First-principles data

silver scandium neptunium selenide Ag2Sc2NpSe6 (C2/m), Np-237 Moessbauer spectrometry by r2SCAN+rVV10 -> Np isomer shift relative to NpAl2 1 mm/s
copper magnesium scandium sulfide CuMgScS3 (P2_1/m) by r2SCAN -> bulk modulus B_0 72 GPa
La3Al2Sn2 (Immm), (100) surface, 4.4 Å film by MACE-MPA-0 (machine-learned potential) -> surface energy 0.84 J/m²
Pd-Pt-Au compound PdPtAu4 (Amm2) by r2SCAN -> ω_p 6.35 eV, √⟨v_F²⟩ 9.06 ×10⁵ m/s, ρ_0 × λ 11.3 ×10⁻¹⁶ Ω m², min. plasma freq. 5.95 eV, largest intraband plasma frequency 6.77 eV, product of bulk resistivity and mean free path (ρ_0λ) along the optimal axis 9.06 ×10⁻¹⁶ Ω m²
AlBAs2 (P-4m2), uniaxial strain ε = +1.6% along [001] by LDA -> total energy per atom referenced to zero strain 2.174 meV/atom, longitudinal stress in uniaxial tension (+) or compression (−) 2.596 GPa
ordered La3BiTe1.5S0.5 (C2/m) by r2SCAN+rVV10 -> heat of formation -1.75 eV/atom
Sc2GeS (I-42d) by HSE06 -> calculated E_g^dir 0.887 eV, m_h* (harmonic average over directions) 1.043 m₀
ordered Cd0.375Hg0.25Zn0.375S (P3m1), -1% biaxial strain parallel to (0001) by r2SCAN -> minimum optical phonon frequency ω_min at the Γ point (imaginary modes negative) 16.24 1/cm